1. La3In5O12 [Ia-3d]: HSE06+D3 cell volume V (160 atoms) 2318 Å³
2. cubic CoNi3Si8 [Pm-3m]: PET-OMAD-S (machine-learned potential) volume of the conventional unit cell (12 atoms) 153.9 Å³, volume per atom 12.83 Å³
3. LuZrN2 [P4/nmm]: DFT-r2SCAN cell volume V 201.6 Å³, number of atoms in the cell 16
4. hexagonal Y3Cu2PdIn3 [P-62m]: DFT (LDA) unit cell volume 179.1 Å³, number of atoms in the cell 9, volume per atom 19.90 Å³
5. trigonal Li2BaCaSb2 [P-3m1]: DFT-HSE06 volume of the unit cell (6 atoms) 167.1 Å³
6. rhombohedral CoNi [R-3m]: DFT-r2SCAN unit cell volume (hexagonal axes) 63.54 Å³, number of formula units Z 3, volume per atom 10.59 Å³
7. tetragonal ZrOS [P4/nmm]: PET-OMAD-S (machine-learned potential) conventional cell volume 80.46 Å³, number of atoms in the cell 6
8. thortveitite-type Sc2Ge2O7 [C2/m]: DFT-PBEsol cell volume 273.9 Å³, number of atoms in the cell 22
9. monoclinic Na2YBiTe2Se2 [P2/m]: PET-MAD-S 1.6 (machine-learned potential) unit cell volume 237.0 Å³, number of formula units Z 1, volume per atom 29.63 Å³
10. rokühnite (H4FeO2Cl2): DFT-PBEsol conventional cell volume (18 atoms) 211.8 Å³
11. orthorhombic SrBiO2Br [Cmcm]: DFT-r2SCAN unit-cell volume (20 atoms) 425.4 Å³, volume per atom 21.27 Å³
12. B1 sodium fluoride: DFT-PBE cell volume V (Z = 4) 104.2 Å³
13. trigonal BaMn2Bi2 [P-3m1]: DFT-PBEsol (remark: not the ground state) cell volume 152.4 Å³, number of atoms in the cell 5
14. orthorhombic HgZn4S4Se [Imm2]: PET-OMat-S (machine-learned potential) unit-cell volume 442.1 Å³, number of formula units Z 2
15. rhombohedral Lu6MgPt7 [R-3]: MS2 unit-cell volume (hexagonal axes) 798.0 Å³, number of formula units Z 3, volume per atom 19.00 Å³
16. orthorhombic GeTi3O8 [Pmmm]: GFN1-xTB (tight binding) volume of the unit cell 111.8 Å³, number of atoms in the cell 12, volume per atom 9.319 Å³
17. tetragonal Ca3EuSb2O [I4mm]: r²SCAN+rVV10 cell volume V 362.0 Å³, number of formula units Z 2
18. orthorhombic calcium sulphate (CaSO4) [Cmcm]: DFT-r2SCAN cell volume V (24 atoms) 331.7 Å³
19. rhombohedral Y7LuC3N [R3m]: DFT-HSE06 unit cell volume (hexagonal axes) 796.5 Å³, number of formula units Z 3
20. orthorhombic MgZn3O4 [Pmc21]: r²SCANh unit-cell volume 187.8 Å³, number of formula units Z 2
21. trigonal HgZnSe2 [P3m1]: PBEsol+U volume of the unit cell 102.5 Å³, number of formula units Z 1
22. Janus SnSSe [P3m1]: r²SCAN+D3(BJ) volume of the conventional unit cell (3 atoms) 73.80 Å³, volume per atom 24.60 Å³
23. tetragonal Ag4TiS4 [I-42m]: r²SCAN+rVV10 conventional cell volume (Z = 2) 365.4 Å³
24. orthorhombic NaCuAl2Te4 [Pmn21]: r²SCAN+rVV10 conventional cell volume 482.9 Å³, number of formula units Z 2